## CrLaCl<sub>2</sub>F<sub>4</sub> in I4/mmm, biaxial ε<sub>∥</sub> = +1%, (001) plane
HSE12s results
computed energy band gap: 4.73 eV

## CdMg<sub>4</sub>S<sub>3</sub>Se<sub>2</sub> in R3m
GGA-PBEsol results
computed energy band gap: 1.14 eV

## Pt<sub>2</sub>PdRu in P4/mmm
HSE results
computed energy band gap: 0.00 eV

## Mg<sub>3</sub>Ca<sub>2</sub>H<sub>10</sub> in C2/m
HSE results
computed energy band gap: 3.50 eV

## MgNaRbO<sub>2</sub> in C2/c, (001) biaxial strain, ε<sub>∥</sub> = +3%, ε<sub>⊥</sub> = 0
evGW0@r2SCAN results
computed energy band gap: 5.00 eV

## RaNbO3 in P63/mmc
r2SCAN+rVV10 results
computed energy band gap: 0.00 eV

## indium vanadate-V, at 3 GPa
LAK results
computed energy band gap: 2.14 eV

## Hg<sub>5</sub>PbS<sub>4</sub>Se<sub>2</sub> in P3m1
LDA results
computed energy band gap: 0.00 eV